First-principles data

When Ru2Ge3 [P-4c2] is calculated with RPBE, the unit cell volume (20 atoms) is 317.8 Å³.